DFT results

| Compound | Symmetry | Theory | Remark | Result |
|---|---|---|---|---|
| tetragonal CdZnTe₂ | P4̄m2 | PET-OMAD-S (machine-learned potential) | - | volume of the conventional unit cell 124.1 Å³; number of formula units Z 1 |
| tetragonal Ti₂ScKO₆ | I4̄2m | PBEsol | - | volume of the conventional unit cell 218.0 Å³; number of formula units Z 2 |
| rhombohedral Fe₁₁VSi₄ | R3̄m | r²SCAN | - | volume of the conventional unit cell (hexagonal axes, Z = 3) 531.8 Å³ |
| InOBr | Fddd | SevenNet-0+D3(BJ) (machine-learned potential) | - | volume of the conventional unit cell (48 atoms) 857.1 Å³ |
| trigonal AlPaC₂ | P3m1 | r²SCAN | - | volume of the conventional unit cell (Z = 1) 59.92 Å³ |
| HfTaS2Se2 | C2/m | r2SCAN+D3(BJ) | - | volume of the conventional unit cell (12 atoms) 267.3 Å³ |
| monoclinic Hf₅ScC₆ | C2/m | PBEsol | - | volume of the conventional unit cell 293.3 Å³; number of atoms in the cell 24; volume per atom 12.22 Å³ |
| SrGa2H6 | R3m | HSE06+D3(BJ) | - | volume of the conventional unit cell (hexagonal axes, 27 atoms) 379.3 Å³ |
| NaSb | P21/c | PBEsol | - | volume of the conventional unit cell (16 atoms) 466.0 Å³ |
| trigonal neodymia | P3̄m1 | r²SCAN | - | volume of the conventional unit cell 75.73 Å³; number of atoms in the cell 5; volume per atom 15.15 Å³ |
| trigonal AlGaNAs | P3m1 | PBEsol | - | volume of the conventional unit cell 129.5 Å³; number of atoms in the cell 8; volume per atom 16.19 Å³ |
| hexagonal cobalt monophosphide | P6₃/mmc | r²SCAN | - | volume of the conventional unit cell (4 atoms) 46.85 Å³ |
| Cs2AgYCl6 | Fm-3m | vdW-DF-cx | - | volume of the conventional unit cell (Z = 4) 1195 Å³; volume per atom 29.88 Å³ |
| triclinic BiCoO₅As | P1̄ | r2SCAN+U | - | volume of the conventional unit cell (16 atoms) 214.1 Å³ |
| monoclinic Ca₂AsCl | C2/c | r2SCAN+rVV10 | - | volume of the conventional unit cell (Z = 8) 828.2 Å³; volume per atom 25.88 Å³ |
| hexagonal BiAuO₂ | P6₃/mmc | optPBE-vdW | - | volume of the conventional unit cell 152.7 Å³; number of formula units Z 2 |
| trigonal Pd₂ZrCeSb₂ | P3̄m1 | MACE-MPA-0 (machine-learned potential) | not the ground state | volume of the conventional unit cell 131.8 Å³; number of atoms in the cell 6 |
| tetragonal InZn₂Hf₃ | P4/mmm | PBEsol | - | volume of the conventional unit cell 110.7 Å³; number of atoms in the cell 6 |
| tetragonal Ga₂₀Ag₃NaS₃₂ | I4̄2m | HSE06 | - | volume of the conventional unit cell 2512 Å³; number of formula units Z 2; volume per atom 22.43 Å³ |
| monoclinic V₂MgTe₄ | C2/m | MACE-MPA-0 (machine-learned potential) | - | volume of the conventional unit cell (14 atoms) 360.1 Å³ |
| triclinic Al₇GaLa₇PbO₂₄ | P1 | r2SCANh | - | volume of the conventional unit cell (Z = 2) 876.8 Å³ |
| trigonal iron dibromide | P3̄m1 | r2SCAN0 | - | volume of the conventional unit cell 80.82 Å³; number of atoms in the cell 3 |
| tetragonal Sr₃Br₂F₄ | I4/mmm | HSE06 | - | volume of the conventional unit cell (18 atoms) 367.0 Å³ |
| cubic PbFrF₃ | Pm3̄m | PBEsol | - | volume of the conventional unit cell (5 atoms) 112.8 Å³; volume per atom 22.56 Å³ |
| Co4NiCu | P3m1 | LDA | - | volume of the conventional unit cell (Z = 1) 60.98 Å³ |
| monoclinic Bi₃ScSe₂Te₄ | Pm | r2SCAN+D3(BJ) | - | volume of the conventional unit cell (Z = 1) 318.6 Å³ |
| monoclinic AlGaInYN₄ | Pm | PET-OMAD-S (machine-learned potential) | - | volume of the conventional unit cell (Z = 1) 107.7 Å³; volume per atom 13.46 Å³ |
| trigonal VMoAl₂N₄ | P3m1 | TM | - | volume of the conventional unit cell (Z = 1) 72.16 Å³ |
| hexagonal Mo₆Ni₂N₉ | P6₃/mcm | r²SCAN | - | volume of the conventional unit cell (34 atoms) 341.4 Å³ |
| trigonal Zr₂HfN₃ | P3̄m1 | PET-MAD-S 1.6 (machine-learned potential) | - | volume of the conventional unit cell (Z = 1) 72.02 Å³; volume per atom 12.00 Å³ |
| alpha-KHF2 | I4/mcm | PBEsol | - | volume of the conventional unit cell 213.1 Å³; number of formula units Z 4 |
| TaMo4 | R-3m | PET-OMat-S (machine-learned potential) | - | volume of the conventional unit cell (hexagonal axes, Z = 3) 243.1 Å³; volume per atom 16.21 Å³ |